Calculated properties

Mg2TaON2 in P-3m1 by DFT (r2SCAN) => density ρ 7.53 g/cm^3, atomization energy per atom 5.79 eV per atom, N(EF) 0.161 per eV per atom